Calculated properties

When SrSeS (#9) is calculated with PBE, the volume of the conventional unit cell (Z = 4) is 334.7 Å³ and the volume per atom is 27.89 Å³.
We ran r²SCAN on A15 Mo3Si (#223) and found that its volume of the conventional unit cell is 117.0 Å³ and its number of atoms in the cell is 8.